Co1 Ge2 Ni1 Y1 (space group I$\bar{4}$m2, tetragonal)
functional: r2SCAN meta-GGA
principal component of the electric field gradient at the nickel site: -1.75 ×10²¹ V/m²
EFG asymmetry (Ni): 0.00
Ni quadrupolar coupling magnitude: 6.87 MHz
max. NQR freq. (Ni): 3.44 MHz
principal component of the electric field gradient at the germanium site: 7.77 ×10²¹ V/m²
EFG asymmetry (Ge): 0.08

Ga2AlCrO6 (space group R3)
functional: r2SCAN+U
electron DOS effective mass: 3.7 m_0
effective density of states at the conduction band edge at 300 K: 1.8e+20 cm^-3
energy of the next same-spin conduction band above the lowest conduction band: 0.11 eV
m$_{h}$: 7.1 m_0
density of states effective mass of holes: 8.6 m_0
effective valence band density of states (300 K): 6.4e+20 cm^-3

Ca6 Sn1 Tl5 (space group Cmmm, orthorhombic)
functional: r2SCAN meta-GGA
volume-normalized absorption cross section of a small nanosphere in water (400–700 nm): 32 μm²/μm³
volume-normalized absorption cross section of a small nanosphere in water (700–1350 nm): 3.6 μm²/μm³

Al1 Ga1 P2 (space group P2$_{1}$/m, monoclinic), (001) facet, thickness t = 12.9 Å
functional: DFT-LDA
surface electron affinity: 4.1 eV

PdSi/InP(001) stack
functional: r2SCAN with HSE06 band edges
remark: this method failed a lab check: a barrier's change between two contacts on one III–V crystal; this method failed a lab check: a barrier's change between two nitrides or other such compounds on Si or Ge
n-SBH: 0.45 eV
p-SBH: 0.89 eV

Au1 Sb3 Zr5 (space group P6$_{3}$/mcm, hexagonal)
functional: r2SCAN meta-GGA
principal component of the electric field gradient at the antimony site: 4.06 ×10²¹ V/m²
EFG asymmetry (Sb): 0.44
Sb quadrupolar coupling magnitude: 53.3 MHz
max. NQR freq. (Sb): 15.5 MHz

Sr2VN3 (space group C2/c), O on N's site, site 8f at 0.22 0.34 0.37, in the growth that favours it most
functional: r2SCAN with HSE06 band edges
remark: further charges may be stable
formation energy ΔE$_{f}$ with the Fermi level at the center of the bandgap: -0.34 eV

Ca1 Ge1 Ir1 (space group P2$_{1}$/c, monoclinic)
functional: r2SCAN meta-GGA
mean imaginary part of the interband dielectric function from 800 to 2500 nm: 30

Hf2Ta2C3 (space group R-3m)
functional: DFT (PBEsol)
volumetric mass density: 13.98 g/cm3
formation energy ΔE$_{cp}$ relative to the most competing phases: 2 meV per atom
DOS(E$_{F}$): 0.23 per eV per atom

NiMn2O6 (space group P-31m)
functional: r2SCAN+U
volume scaling exponent of the magnetic moment: 0.59
bulk modulus of elasticity: 168 GPa

a-SrO gate dielectric on SiGe
functional: r2SCAN with hybrid band edges
remark: a learned potential made the glass; this method failed its lab check
CBO (barrier for electrons): 1.232 eV
VBO (barrier for holes): 2.012 eV

CaAs (space group P-62m)
functional: r2SCAN+rVV10
mean Bader atomic volume of calcium: 14.7 Å³
mean Bader atomic volume of arsenic: 37.3 Å³

YCo2CmO6 (space group Pmc21)
functional: r2SCAN+U shifted to the HSE06 gap
static refractive index n(0): 2.39
optical permittivity ε$_{opt}$: 5.70
optical constant n at 589 nm: 2.52
zero-frequency electronic birefringence Δn(0): 0.032
birefringence Δn at 589 nm: 0.040
direct-transition absorption onset at α = 1 × 10⁴ cm⁻¹: 2.88 eV

Ba1 Ca2 Ga2 Mg2 (space group R$\bar{3}$m, rhombohedral)
functional: r2SCAN meta-GGA
5p orbital population per Ba atom (occupied states): 6.0
occupied Ba 5p band center relative to the Fermi level: -14.08 eV
4s orbital population per Ga atom (occupied states): 1.6
occupied Ga 4s band center relative to the Fermi level: -5.77 eV
4p orbital population per Ga atom (occupied states): 3.9
occupied Ga 4p band center relative to the Fermi level: -1.11 eV

HfPt2Ni (space group P4/mmm), Ta substituting for Hf, 1 in 8
functional: HSE06 hybrid DFT
DOS within ~0.4 eV of E$_{F}$: 0.348 states/eV per atom

Ca2TaPt4Si3 (space group P-4m2)
functional: PET-OMat-S (machine-learned potential)
compression modulus: 131 GPa

Ba2 In12 Pd7 (space group P$\bar{6}$, hexagonal)
functional: r2SCAN meta-GGA
E$_{f}$: -0.6 eV atom⁻¹

Nb1 Pt1 Rh1 (space group Cmcm, orthorhombic)
functional: r2SCAN meta-GGA
L*: 80
CIELAB a*: 1
CIE 1976 b* coordinate: 2
C*$_{ab}$: 3

wurtzite GaN (space group P6$_{3}$mc, hexagonal), calcium-indium pair ($\mathrm{Ca_{Ga}}$–$\mathrm{In_{Ga}}$)
functional: r2SCAN meta-GGA
(0/+) defect level above the top of the valence band: -0.15 eV
(-/0) defect level above the top of the valence band: 0.18 eV

Ca1 Cu1 S1 Te2 Y1 (space group Cmcm, orthorhombic)
functional: r2SCAN meta-GGA
principal component of the electric field gradient at the sulfur site: 5.56 ×10²¹ V/m²
EFG asymmetry (S): 0.55
S quadrupolar coupling magnitude: 9.34 MHz
max. NQR freq. (S): 4.90 MHz

Li1 O6 Pu2 Rb3 (space group C2/m, monoclinic)
functional: r2SCAN+U
magnetisation μ$_{0M}$: 0.45 T

B1 MgS, substitutional copper on the magnesium site
functional: r2SCAN with HSE06 band edges
free-to-bound emission linewidth at 300 K (electron capture in charge state 0): 0.45 eV

21R-SiC (space group R3m, rhombohedral), carbon vacancy, Wyckoff 3a (0, 0, 0.13), at the chemical potential limit that most favors the defect
functional: r2SCAN with HSE06 band edges
formation energy at the VBM for charge state +2: 0.46 eV
formation energy at the VBM for charge state +1: 2.18 eV
formation energy at the VBM for charge state 0: 4.26 eV
formation energy at the VBM for charge state -1: 7.05 eV
formation energy at the VBM for charge state -2: 9.99 eV

LN-type ZnTiO$_{3}$, native oxygen interstitial
functional: r2SCAN with HSE06 band edges
free-to-bound emission linewidth at 300 K (electron capture in charge state -1): 0.76 eV

Ga1 O4 P1 (space group C2/m, monoclinic)
functional: DFT (PBEsol)
CBM effective mass: 0.41 m_0

Pd3Pt (space group Cmmm)
functional: r2SCAN meta-GGA
remark: metallic, and in good metals electrons carry most of the heat
electronic contribution to the thermal conductivity at 300 K (Wiedemann–Franz law): 66 W/(m·K)
bulk-to-shear modulus ratio: 3.38
v$_{l}$: 4.47 km s⁻¹
v$_{t}$: 2.06 km s⁻¹
Debye velocity: 2.32 km s⁻¹
Debye temperature: 280 K
κ$_{ph}$,min: 0.78 W/(m·K)

Ti4AgAl5 (space group P4/mmm)
functional: DFT-LDA
remark: doubtful: it includes the strain energy of another functional's geometry
E$_{f}$: -0.4 eV atom⁻¹

Pm-3m CoAl(110) on F-43m ZnS(100), fit 2
functional: r2SCAN+rVV10
remark: this method failed a lab check: work of separation
ideal work of separation: 1.91 J/m2

Co1 Rh1 Ru2 (space group P2/m, monoclinic)
functional: SevenNet-l3i5 (machine-learned potential)
min. optical phonon freq. at Γ (imag. as negative): 40.09 cm⁻¹

Nb2 O8 Pb1 Sr1 (space group C2/m, monoclinic)
functional: DFT (PBEsol)
volume per atom: 17 A^3/atom

Cs2CeMg3Cl12 (space group R-3m)
functional: r2SCAN+rVV10 shifted to the HSE06 gap
computed absorption onset energy minus bandgap: 0.38 eV
direct-transition absorption onset at α = 10 × 10⁴ cm⁻¹: 3.19 eV
direct optical absorption coefficient α at λ = 589 nm: 0.00 per μm
η$_{max}$ of an ideal 0.5 μm thick solar cell (direct transitions only): 9.6 %

Sn2Ge5Pb (space group R3m)
functional: GFN1-xTB (tight binding)
min. optical phonon freq. at Γ (imag. as negative): 20.82 cm⁻¹